Calculated properties

According to r2SCAN, Li2NbOF5 (Cm) has a unit cell volume of 192.6 Å³ and a number of formula units Z of 2.